Calculated properties

Task: estimate the PBEsol result for monoclinic Co$_{4}$NiRh$_{3}$ (space group Pm).
Answer: heat of formation 0.07 eV atom⁻¹

Q: What does r²SCAN give for tetragonal ordered Ta$_{0.8}$Nb$_{0.2}$Mo (space group P4/mmm) ([100], [001] shear strain component = +2.25%)?
A: The DOS within ~0.2 eV of E$_{F}$ is 0.643 states/eV per atom, the energy difference ΔE with respect to the unstrained lattice is 1.057 meV/atom and the shear component of the stress tensor is 1.190 GPa.

Q: What does SCAN give for rhombohedral MgPb$_{2}$S$_{5}$Sn$_{2}$ (space group R$\bar{3}$m) (remark: doubtful: it includes the strain energy of another functional's geometry)?
A: The heat of formation is -0.69 eV atom⁻¹.

Task: estimate the r²SCAN+U result for trigonal CaCoF$_{6}$Zn (space group P$\bar{3}$1c).
Answer: magnetization M 0.33 μB/atom